| crystal | space group | theory | result |
|---|---|---|---|
| Zn4LiAs3 | R-3m | DFT-PBE | volume of the unit cell (hexagonal axes, Z = 3) 469.2 Å³ |
| ZnY4N3 | P6_3/mmc | DFT (r2SCAN) | volume of the unit cell (Z = 2) 274.7 Å³; volume per atom 17.17 Å³ |
| LiPd7 | Fm-3m | HISS+SOC | volume of the unit cell (Z = 4) 467.6 Å³ |
| VNb3C3 | R3m | DFT (r2SCAN) | volume of the unit cell (hexagonal axes, Z = 3) 249.1 Å³ |